Computed values

Formula, Symmetry, System, Theory, Remark, Result
La4AsSe3, #221, -, r2SCAN+rVV10, -, C11 185 GPa; C12 20.7 GPa; C44 23.9 GPa
SiAsTe3, #148, -, r2SCAN + SOC, "The undoped crystal's own electrons and holes change the coefficient by 10 μV/K or more up to 10¹⁸ per cm³ at 600 K and up to 10¹⁹ at 900 K, and the second set's often at heavier doping and lower temperature too. Those values hang on the gap, and on giving electrons and holes the same relaxation time. r2SCAN usually makes a gap too narrow. HSE06 gives these bands a gap of 0.89 eV", "Seebeck coefficient S (undoped, DOS scattering, 600 K) -511 μV K⁻¹; Seebeck coefficient S (undoped, DOS scattering, 900 K) -274 μV K⁻¹"
Al3ZnPt4Y2, #115, -, DFT (r2SCAN), -, C11 163 GPa; C12 136 GPa; C13 119 GPa; C33 185 GPa; C44 52.4 GPa; C66 55.9 GPa
Ir4N, #221, at the lattice parameters of Co4N, SevenNet-l3i5 (machine-learned potential), -, lowest optical-branch frequency at the BZ center (negative for an imaginary mode) -86.37 cm-1
Zr4GaC3, P63/mmc, "(10-12) surface, ending in half a plane of Zr over C, Ga, half a plane of Zr, ZrC, half a plane of Zr, Zr, 2 C, C, Ga, Zr, half a plane of Zr and ZrC", DFT (r2SCAN), -, mean tensile surface stress (τ11 + τ22)/2 2.4 N/m
La2N2S, #15, T/K = 300, DFT (r2SCAN), -, a-axis lattice thermal conductivity of a single 100 nm grain 2.0 W/mK; intragrain lattice thermal conductivity along b for a grain size of 100 nm 2.6 W/mK; κL along c in a single 100 nm grain 2.5 W/mK
BaSe2, #15, Cl dopant on a Se site (Cl_Se), hybrid DFT (HSE06), -, (+/−) charge transition level above the VBM 0.75 eV; (+/−) charge transition level below the CBM 0.89 eV
Ca4DyO(BO3)3, Cm, -, DFT (r2SCAN), -, ε(0) 10
PdCaP2O7, #74, "F dopant on an O site (F_O), Wyckoff position 8h (0, 0.06, 0.7), at the chemical potential limit most favourable to the defect", r2SCAN with HSE06 band edges, -, energy of defect formation with the Fermi level at the gap centre 1.53 eV
tetragonal AgAlTe2 (110)/SiO2 (100) [I-42d] heterostructure, -, -, r2SCAN+rVV10 with HSE06 band edges, -, ΔEv (AgAlTe2 relative to SiO2) 3.67 eV; ΔEc (AgAlTe2 relative to SiO2) -2.20 eV
Ca4RbP2As, #123, -, DFT (LDA), -, formation energy from the elements -0.9 eV/atom
AlNi3Co3Nb, #38, "Sn dopant on an Al site (Sn_Al), on 1 of 4 sublattice sites", hybrid DFT (HSE06), "doubtful: the cells may be in different spin or electronic states, so their differences needn't come from the stated change", ΔE_sub 0.9 eV